Calculated properties

1. AgHg8Cd23Te32 (P-42m): r²SCAN+rVV10 shear modulus μ 11 GPa, Young's modulus (Y) 31 GPa
2. ZnAgY (C2/m): r²SCAN PDOS(EF) of yttrium 4d orbitals per eV per atom of Y 1.11, PDOS(EF) of silver 4d orbitals per eV per atom of Ag 0.048, PDOS(EF) of zinc 3d orbitals per eV per atom of Zn 0.008
3. NiVLaP2 (I-4m2): HSE density of states within about 0.4 eV of the Fermi energy 0.210 states/eV per atom, spin polarization ratio near the Fermi energy 63.34 %, largest local spin magnetic moment μ_spin 1.748 μB
4. Ga4IrRh3Sr2 (P-4m2): r²SCAN electronic density of states at the Fermi level N(EF) 0.38 per eV per atom
5. Ba2Sb (I4/mmm): GGA-PBEsol volume per atom 40.9 Å³/atom
6. Ga2ZnPtSc4 (R-3m): r²SCAN electronic density of states at the Fermi level N(EF) 0.42 per eV per atom
7. Ga2MnTa3C2 (P3m1): r²SCAN plasma frequency 3.76 eV, √⟨v_F²⟩ 4.65 ×10⁵ m/s, ρλ 18.1 ×10⁻¹⁶ Ω m², lowest free-carrier plasma energy 2.39 eV, largest principal plasma frequency 4.29 eV, resistivity × MFP along the best axis 14.6 ×10⁻¹⁶ Ω m²
8. Sc2TeSe (R3m): PET-OMat-S (machine-learned potential) lowest q = 0 optical phonon frequency ν_opt (minus sign if imaginary) 116.6 cm^-1
9. CaBaPCl (R3m): r²SCAN+rVV10 electron density-of-states effective mass 1.2 m_e, effective density of states in the conduction band at 300 K 3.3e+19 cm^-3, energy distance from the lowest conduction band to the next 2.16 eV, hole eff. mass 3.6 m_e, hole density-of-states effective mass 6.3 m_e, VB effective density of states at 300 K 3.9e+20 cm^-3
10. Al3GaInP5 (P1), Cd substituting for Al (site 2 of 3), 1 of 12 replaced: r²SCAN a-axis lattice constant 3.921 Å, lattice constant b 5.606 Å, length of lattice vector c 10.39 Å, average distance from the dopant site to its 4 nearest neighbors 2.533 Å, relative change in volume per atom 0.828 %
11. PuKRbF6 (P-31c): r²SCAN site-projected magnetic moment of Pu 3.51 μB
12. diamond-cubic Ge, Mo interstitial migration, charge state 0: r²SCAN (remark: At the highest saddle the closed shell isn't the lowest electronic state; If the spin changes on the way, to 2 unpaired electrons, the barrier in r2SCAN in the smaller cell could be as low as 0.80 eV; If the spin changes on the way, to 4 unpaired electrons, the barrier in r2SCAN could be as low as 0.80 eV; If the spin changes on the way, to 4 unpaired electrons, the barrier in HSE06 could be as low as 0.87 eV) migration barrier in all three dimensions 1.34 eV
13. PrMnGeO5 (P-1), at 300 K: r²SCAN+U lattice thermal conductivity along the a axis within a single 100 nm grain 3.1 W/m-K, lattice thermal conductivity κL of an individual 100 nm crystallite along the b axis 3.5 W/m-K, κL ∥ c (within one 100 nm grain) 3.8 W/m-K
14. GaIn4As5 (R3m): r²SCAN lowest q = 0 optical phonon frequency ν_opt (minus sign if imaginary) 33.35 cm^-1, Tr(κL)/3 at 300 K 16.20 W/m-K, 300 K lattice thermal conductivity (LTC) transverse to the c axis 16.95 W/m-K, Tr(κL)/3 at 300 K with zero isotopic mass variance 16.25 W/m-K
15. BeCN2 (I-42d): r²SCAN one-dimensional rms displacement of Be atoms at 298 K 0.082 Å, one-dimensional rms displacement of C atoms at 298 K 0.075 Å, one-dimensional rms displacement of N atoms at 298 K 0.082 Å
16. Sn2FeY (P-1): r²SCAN E_form -0.25 eV per atom
17. Ca5Sb3 (P63/mcm): r²SCAN+rVV10 real part of the relative permittivity at 633 nm 14, imaginary part of the dielectric constant at a wavelength of 633 nm 5.7
18. Mo3WSe8 (P-6m2), absolute temperature 600 K: r²SCAN+rVV10 median mean free path of heat-carrying phonons 62 nm, thermal-conductivity-weighted median phonon group velocity 2.8 km s⁻¹, median τ of heat-carrying phonons 18 ps
19. CuCsS (Cmcm), +2.4% strain applied along the [010] axis: GGA-PBEsol lowest q = 0 optical phonon frequency ν_opt (minus sign if imaginary) 35.07 cm^-1, ε∞ (isotropic average) 4.391, n_avg (long-wavelength limit, mean over directions) 2.095
20. W(110) on LiGaO2(010): r²SCAN+rVV10 (remark: the interface didn't stay intact; this method failed a lab check: a work of adhesion's change between two substrates) work of separation 2.19 J/m2, metal–substrate work of adhesion Wa (not exceeding 2σ_metal) 2.19 J/m2, contact angle 116 deg
21. PdSiSe3 (C2/m), Bi in an interstitial position: r²SCAN+rVV10, against HSE06's band edges donor ionisation energy (EC − ED) 0.31 eV, deepest defect level measured from the nearest band edge 0.31 eV
22. La2Pt4InSn (P-3m1): r²SCAN shear modulus μ 35.9 GPa, Young's modulus (Y) 97.0 GPa, ν 0.35, density 12.1 g/cm^3, K 105 GPa, A^U 0.18
23. Mn2PbRbBr8 (P-3): r²SCAN total magnon bandwidth W_mag 31 meV
24. NbBr4 (C2/m): r²SCAN with spin–orbit coupling (remark: The undoped crystal's own electrons and holes change the coefficient by 10 μV/K or more up to 10¹⁸ per cm³ at 600 K and up to 10¹⁹ at 900 K, and the second set's often at heavier doping and lower temperature too. Those values, of which some even have their sign reversed, hang on the gap, and on giving electrons and holes the same relaxation time. r2SCAN usually makes a gap too narrow. HSE06 gives these bands a gap of 1.75 eV; The holes are so heavy that they may hop rather than move in bands, which the calculation assumes) undoped electrical conductivity over relaxation time along the best-conducting direction at 600 K 0.00058 ×10¹⁸ per Ω m s, undoped electrical conductivity over relaxation time along the best-conducting direction at 900 K 0.020 ×10¹⁸ per Ω m s, undoped electrical conductivity over relaxation time along the second principal axis at 600 K 0.00053 ×10¹⁸ per Ω m s, undoped electrical conductivity over relaxation time along the second principal axis at 900 K 0.018 ×10¹⁸ per Ω m s, smallest principal value of intrinsic σ/τ at 600 K 0.00027 ×10¹⁸ per Ω m s, smallest principal value of intrinsic σ/τ at 900 K 0.0097 ×10¹⁸ per Ω m s
25. CaBAsO5 (P3121): GGA-PBEsol calculated band gap Eg 2.95 eV
26. Zn4Pt5Nb (P4/mmm): r²SCAN lightness in the CIE L*a*b* color space 82, redness (a*) 0.00, CIELAB b* 7, colour coordinate C* (CIELAB) 7
27. Sn6S5 (C2/m), +0.8% strain applied along the [001] axis: GGA-PBEsol volume per atom 23.6 Å³/atom
28. SrLa2Mg (P4mm): r²SCAN absorption cross section per unit volume of a small sphere in water from 400 to 700 nm 25 μm²/μm³, absorption cross section per unit volume of a small sphere in water from 700 to 1350 nm 5.0 μm²/μm³
29. Cu2Ba3Cs2Sb2S10 (C2/m): r²SCAN+rVV10 cesium phonon band centre 65 cm^-1, barium phonon band centre 78 cm^-1, copper phonon band centre 116 cm^-1, antimony phonon band centre 127 cm^-1, sulfur phonon band centre 211 cm^-1
30. RhGe2 (C2/m): r²SCAN E_form -0.30 eV per atom
31. Ga2TeSe (Pnma): r²SCAN+rVV10 (remark: doubtful: the cells may be in different spin or electronic states, so their differences needn't come from the stated change) CBM effective mass 0.22 m_e
32. Ru2La5 (C2/c), neutral missing Ru atom, under ruthenium-rich conditions: r²SCAN formation energy before geometry optimization 1.46 eV